τ-boride Co$_{21}$Ta$_2$B$_6$, (111) surface plane; DFT (r2SCAN); surface energy 2.8 J/m2